Calculated properties

We ran DFT (r2SCAN) on Zr3NbMn8 [Cm] and found that its shear modulus of elasticity is 80.0 GPa, its Young's modulus E is 181 GPa, its transverse contraction ratio is 0.13, its density ρ is 6.92 g cm⁻³, its bulk modulus B is 81.6 GPa and its elastic anisotropy (universal index) is 0.07.
When ZrTa3Nb4 [P4/mmm] is calculated with DFT (r2SCAN), the shear modulus of elasticity is 37.5 GPa, the Young's modulus E is 105 GPa, the transverse contraction ratio is 0.40, the density ρ is 11.3 g cm⁻³, the bulk modulus B is 168 GPa and the elastic anisotropy (universal index) is 0.13.
We ran DFT (r2SCAN) on ZnAlNOF6 [C2/m] and found that its shear modulus of elasticity is 31 GPa and its Young's modulus E is 78 GPa.
We ran DFT (r2SCAN) on BaPtSn2Ge [I4mm] and found that its shear modulus of elasticity is 38.7 GPa, its Young's modulus E is 98.4 GPa, its transverse contraction ratio is 0.27, its density ρ is 8.47 g cm⁻³, its bulk modulus B is 71.6 GPa and its elastic anisotropy (universal index) is 0.04.